Computed values

BiLaMn2Sb in P3m1 / MACE-MPA-0 (machine-learned potential) / conventional cell volume 136.1 Å³ / number of atoms in the cell 5
BaBeS6Si2 in I4/mcm / r2SCAN+rVV10 / volume of the unit cell (40 atoms) 974.0 Å³